Calculated properties

According to rev-vdW-DF2, In2 S1 Se1 (Cm, No. 8) has a unit cell volume of 202.5 Å³ and a number of formula units Z of 2.
At the PET-OMat-S (machine-learned potential) level, K2NiF4-type Ca2SiO4 (I4/mmm, No. 139) shows a unit-cell volume (Z = 2) of 152.7 Å³.
At the r²SCAN+rVV10 level, Bi3Te2S2 (C2/m) shows a cell volume V (14 atoms) of 449.7 Å³.
According to r²SCAN+U, Ba2 Fe1 Mo1 O6 (Immm, No. 71) has a unit cell volume (20 atoms) of 269.4 Å³.
At the PET-OMat-S (machine-learned potential) level, C3 Ge3 Sn2 (P3m1, No. 156) shows a volume of the conventional unit cell of 133.4 Å³ and a number of formula units Z of 1.
According to r²SCAN, Br6 Na1 Sb1 (R-3, No. 148) has a cell volume V (hexagonal axes) of 774.7 Å³ and a number of formula units Z of 3.
According to r²SCAN, C2 Hf8 N8 Sr1 (P2_1/m, No. 11) has a unit cell volume (Z = 2) of 511.5 Å³.
According to r²SCAN, B4 Fe1 Hf1 (Cmmm, No. 65) has a volume of the conventional unit cell (Z = 4) of 206.6 Å³.
At the PBE level, Ge9 Sn1 (Imm2, No. 44) shows a conventional cell volume of 504.7 Å³, a number of formula units Z of 2 and a volume per atom of 25.23 Å³.
According to r²SCAN, Ta1 Zn5 Zr4 (P4/mmm, No. 123) has a unit-cell volume of 178.1 Å³, a number of atoms in the cell of 10 and a volume per atom of 17.81 Å³.
According to rSCAN, As5 Ga3 In3 P1 (R3, No. 146) has a volume of the unit cell (hexagonal axes, 36 atoms) of 904.8 Å³ and a volume per atom of 25.13 Å³.
According to TM, Nb1 O6 Ta2 W1 (R3, No. 146) has a volume of the unit cell (hexagonal axes, Z = 3) of 340.1 Å³.